| formula | space group | system | functional | result |
|---|---|---|---|---|
| monoclinic BeCl₅KSr | C2/c | - | HSE | calculated least direct gap 6.80 eV; calculated band gap with spin-orbit coupling 6.79 eV |
| Cr2TiCN2 | P-3m1 | (01-12) surface | r²SCAN | work function 3.74 eV |
| BaBiBS4 | C2/m | (001) surface, ending in 2 S over B | r²SCAN | surface energy 0.16 J/m2 |
| orthorhombic MoRhTi₃ | Cmcm | - | r²SCAN | resistivity times mean free path along worst axis 37.9 ×10⁻¹⁶ Ω m² |
| monoclinic S₆Tl₂UV₂ | C2/m | - | r²SCAN shifted to the HSE06 gap | calculated onset above band gap 0.12 eV; onset of direct absorption at 10 per μm 0.91 eV; direct absorption at 589 nm 23 per μm; efficiency of an ideal solar cell 0.5 μm thick by direct absorption 22.1 % |
| monoclinic strontium molybdate(IV) | C2/m | Sr 3d5/2 core level | r²SCAN+U | binding energy from the valence band top 133.47 eV |
| orthorhombic Bi₂O₆Te | Ccce | - | GW (G0W0 from HSE06) | calculated band gap 3.28 eV |
| hexagonal NPdV₂ | P6₃/mmc | - | PET-MAD-S 1.6 (machine-learned potential) | bulk modulus 223 GPa |